Simulation summary

trigonal SrCd2As2 (P-3m1) by r2SCAN+rVV10 → field gradient Vzz (As) -0.82 ×10²¹ V/m², field gradient's asymmetry (As) 0.00, quadrupole coupling size (As) 6.15 MHz, highest NQR line (As) 3.08 MHz
Rb3Y2PuTe6 (C2/m) by r2SCAN+rVV10 → electron mass (along a) 7.7 m_e, electron mass (along b) 14 m_e
tetragonal HfZr2Ga2 (P4/mbm) by DFT-HSE06 → shear modulus (Hill average) 76.99 GPa, Young's modulus (Hill average) 190.7 GPa, elastic constant C11 215.0 GPa, elastic constant C12 73.94 GPa, elastic constant C13 89.69 GPa, elastic constant C33 161.2 GPa
NbPt2 on AlN(0001) by r2SCAN with HSE06 band edges (remark: this method failed its lab check) → electron barrier 2.99 eV, hole barrier 2.62 eV
Ag2CdSnSeS3 (Cm), In on Cd's site, in the growth that favours it most by r2SCAN+rVV10 with HSE06 band edges → formation energy with Fermi level at valence band top (charge +1) -0.25 eV, formation energy with Fermi level at valence band top (charge 0) 0.86 eV
monoclinic C10H20ClNO3 (Cc) by DFT-HSE06 → calculated least direct gap 6.74 eV, calculated band gap with spin-orbit coupling 6.71 eV
monoclinic Mg2BN2Br (C2/c) by PBEsol+SOC → lowest optical phonon at the zone centre (negative if imaginary) 58.18 cm⁻¹
trigonal In3GaPAs3 (P3m1), under biaxial strain of +1.5% in the (0001) plane, other dimensions fixed by r2SCAN+D4 (remark: doubtful: the gap is so narrow that the bands may be crossed or inverted) → calculated smallest direct gap 0.082 eV